First-principles data

PbN₃Cl (P2₁/m) was studied in r2SCAN shifted to the HSE06 gap + SOC, where its onset of direct absorption at 1 per μm equals 3.47 eV, its computed onset above band gap equals 0.29 eV, its onset of direct absorption at 10 per μm equals 3.51 eV, its direct absorption at 589 nm equals 0.00 per μm and its efficiency of an ideal solar cell 0.5 μm thick by direct absorption equals 1.3 %.

Within r2SCAN+rVV10 shifted to the HSE06 gap, ReHgK₂Cl₈ (P2/m) is found to have an onset of direct absorption at 1 per μm of 3.21 eV, a computed onset above band gap of 0.41 eV, an onset of direct absorption at 10 per μm of 4.43 eV, a direct absorption at 589 nm of 0.00 per μm and an efficiency of an ideal solar cell 0.5 μm thick by direct absorption of 2.9 %.

C₁₅H₉I₂N (P1̄) was studied in r2SCAN+rVV10 shifted to the HSE06 gap, where its onset of direct absorption at 1 per μm equals 3.65 eV, its computed onset above band gap equals 0.12 eV, its onset of direct absorption at 10 per μm equals 3.88 eV, its direct absorption at 589 nm equals 0.00 per μm and its efficiency of an ideal solar cell 0.5 μm thick by direct absorption equals 0.7 %.

UPb₂TeO₈ (P2₁/c) was studied in r2SCAN shifted to the HSE06 gap, where its onset of direct absorption at 1 per μm equals 3.76 eV, its computed onset above band gap equals 0.27 eV, its onset of direct absorption at 10 per μm equals 4.48 eV, its direct absorption at 589 nm equals 0.00 per μm and its efficiency of an ideal solar cell 0.5 μm thick by direct absorption equals 0.5 %.

ZrFr₂S₃ (Cmcm) was studied in r2SCAN+rVV10 shifted to the HSE06 gap, where its onset of direct absorption at 1 per μm equals 2.77 eV, its computed onset above band gap equals 0.01 eV, its onset of direct absorption at 10 per μm equals 2.88 eV, its direct absorption at 589 nm equals 0.00 per μm and its efficiency of an ideal solar cell 0.5 μm thick by direct absorption equals 7.5 %.

Within r2SCAN shifted to the HSE06 gap + SOC, Pb₂IF₃ (Cmcm) is found to have an onset of direct absorption at 1 per μm of 3.53 eV, a computed onset above band gap of 0.17 eV, an onset of direct absorption at 10 per μm of 3.79 eV, a direct absorption at 589 nm of 0.00 per μm and an efficiency of an ideal solar cell 0.5 μm thick by direct absorption of 1.2 %.

C₂₆H₂₄CuN₆O₆ (P1̄) was studied in r2SCAN+rVV10 shifted to the HSE06 gap, where its onset of direct absorption at 1 per μm equals 4.60 eV, its computed onset above band gap equals 0.84 eV, its onset of direct absorption at 10 per μm equals 4.98 eV, its direct absorption at 589 nm equals 0.00 per μm and its efficiency of an ideal solar cell 0.5 μm thick by direct absorption equals 0.1 %.

Within r2SCAN+U shifted to the HSE06 gap, Ni₄O₉P₂ (P2₁/c) is found to have an onset of direct absorption at 1 per μm of 4.40 eV, a computed onset above band gap of 0.04 eV, an onset of direct absorption at 10 per μm of 5.44 eV, a direct absorption at 589 nm of 0.00 per μm and an efficiency of an ideal solar cell 0.5 μm thick by direct absorption of 0.0 %.